DFT results

r2SCAN+U gives Co₃ZnO₇ (space group R3̄) a CBM effective mass of 5.70 m0.